Computed values

Q: What does DFT (r2SCAN) give for KInSi₂O₆ (C2/c, #15)?
A: The Si–neighbour distance averaged over the 4 closest atoms is 1.637 Å.